Within PBEsol + spin-orbit coupling, fcc Th is found to have a logarithmic average phonon frequency ω_log of 9.5 meV, an Allen–Dynes root-mean-square phonon frequency ω_2 of 10 meV, an electron-phonon coupling constant λ times mean square phonon energy of 52 meV², a λ-weighted median phonon energy of 9.5 meV and an energy of the highest-frequency phonon mode of 16 meV.